Computed values

dysprosium cobalt antimonide (Dy<sub>5</sub>CoSb<sub>2</sub>) (space group Pnma, #62) / r2SCAN+rVV10 / largest sphere-integrated spin magnetic moment (4f moments omitted) 0.69 μ_B / relative energy of the lowest-lying non-altermagnetic spin structure (lowest altermagnet taken as zero) -7.3 meV per magnetic atom